Computed values

| Crystal | Symmetry | System | Functional | Result |
|---|---|---|---|---|
| NaIn₂UI₆ | R3, rhombohedral | - | r²SCAN+U | hole mass (in the ab plane) 12 m_e; hole mass (along c) 42 m_e |
| La₃RhSn₅ | P6̄2m, hexagonal | - | r2SCAN meta-GGA | states at the Fermi level per eV per atom of its element (La 5d) 0.79; states at the Fermi level per eV per atom of its element (La 4f) 0.11; states at the Fermi level per eV per atom of its element (Rh 4d) 1.08; states at the Fermi level per eV per atom of its element (Sn 5s) 0.10; states at the Fermi level per eV per atom of its element (Sn 5p) 0.40 |
| Mg8Ag2Al | Imm2 | - | r2SCAN meta-GGA | interband ε2 (0.5 eV) 130; interband ε2 (0.75 eV) 57; interband ε2 (1 eV) 49; interband ε2 (1.25 eV) 58; interband ε2 (1.5 eV) 50; interband ε2 (2 eV) 20 |
| C₈H₁₄ClGaN₆S₂ | P1̄, triclinic | F_{Cl}, in equilibrium with the phases into which the crystal would decompose | r²SCAN+rVV10 with HSE06 band edges | formation energy with Fermi level at valence band top (charge 0) -0.03 eV |